Simulation summary

| crystal | symmetry | method | result |
|---|---|---|---|
| Na8PdBi7Sb2 | #123 | r²SCAN+rVV10 | share of sunlight that a flat surface absorbs 31 %; plasmonic quality −ε1/ε2 at 633 nm 1.91; reflectance at 633 nm 65 %; transmittance of daylight through a film 10 nm thick 57 %; contrast of the reflectance between polarisations at 633 nm 66 points |
| Li4Au2InGe | P-4m2 | r2SCAN | share of sunlight that a flat surface absorbs 28 %; plasmonic quality −ε1/ε2 at 633 nm 2.44; reflectance at 633 nm 81 %; transmittance of daylight through a film 10 nm thick 62 %; contrast of the reflectance between polarisations at 633 nm 4 points; ratio of the second-greatest to the greatest of the three principal plasma energies 1 |
| Li2AlB4 | #166 | r2SCAN | share of sunlight that a flat surface absorbs 45 %; plasmonic quality −ε1/ε2 at 555 nm 0.00; reflectance at 555 nm 40 %; contrast of the reflectance between polarisations at 555 nm 5 points; ratio of the second-greatest to the greatest of the three principal plasma energies 1 |
| Nb3Pd | #223 | r2SCAN | share of sunlight that a flat surface absorbs 31 %; plasmonic quality −ε1/ε2 at 633 nm 0.17; reflectance at 633 nm 66 %; transmittance of daylight through a film 10 nm thick 11 %; contrast of the reflectance between polarisations at 633 nm 0 points; ratio of the second-greatest to the greatest of the three principal plasma energies 1 |
| RbRh2P2 | #139 | r²SCAN+rVV10 | share of sunlight that a flat surface absorbs 61 %; plasmonic quality −ε1/ε2 at 1064 nm 0.00; reflectance at 1064 nm 41 %; transmittance of daylight through a film 10 nm thick 43 %; contrast of the reflectance between polarisations at 1064 nm 14 points |
| Y2Ir2In | #71 | r2SCAN | share of sunlight that a flat surface absorbs 47 %; plasmonic quality −ε1/ε2 at 300 nm 0.19; reflectance at 300 nm 48 %; transmittance of daylight through a film 10 nm thick 33 %; contrast of the reflectance between polarisations at 300 nm 11 points; ratio of the second-greatest to the greatest of the three principal plasma energies 0.77 |
| CaCu4Zn2 | I4/mmm | r2SCAN | share of sunlight that a flat surface absorbs 26 %; plasmonic quality −ε1/ε2 at 800 nm 1.07; reflectance at 800 nm 79 %; transmittance of daylight through a film 10 nm thick 36 %; contrast of the reflectance between polarisations at 800 nm 10 points; ratio of the second-greatest to the greatest of the three principal plasma energies 1 |
| KCo2As2 | #139 | r2SCAN | share of sunlight that a flat surface absorbs 57 %; plasmonic quality −ε1/ε2 at 633 nm 0.17; reflectance at 633 nm 53 % |
| B2 thorium monotelluride | - | r²SCAN+rVV10 | share of sunlight that a flat surface absorbs 50 %; plasmonic quality −ε1/ε2 at 532 nm 0.00; reflectance at 532 nm 36 %; transmittance of daylight through a film 10 nm thick 45 % |
| Na3Hg5Sb | #193 | r2SCAN | share of sunlight that a flat surface absorbs 36 %; plasmonic quality −ε1/ε2 at 300 nm 0.54; reflectance at 300 nm 49 %; transmittance of daylight through a film 10 nm thick 27 %; contrast of the reflectance between polarisations at 300 nm 4 points; ratio of the second-greatest to the greatest of the three principal plasma energies 0.49 |
| LuMgPd2 | #123 | r2SCAN | share of sunlight that a flat surface absorbs 31 %; plasmonic quality −ε1/ε2 at 633 nm 0.82; reflectance at 633 nm 62 %; transmittance of daylight through a film 10 nm thick 43 %; contrast of the reflectance between polarisations at 633 nm 26 points; mean ε2 of the transitions between bands from 800 to 2500 nm 23.9 |
| KPt2Sn2 | #129 | r²SCAN+rVV10 | share of sunlight that a flat surface absorbs 35 %; ratio of the second-greatest to the greatest of the three principal plasma energies 1; mean absorption of a small sphere in water from 400 to 700 nm 26.1 μm² per μm³ |